At the PBEsol+DMFT level, the (101) surface of Rh5Ni4 (I4/mmm) (9.9 Å film) shows a coefficient of the T-linear term in the electronic heat capacity of 75.897 mJ/(mol K²).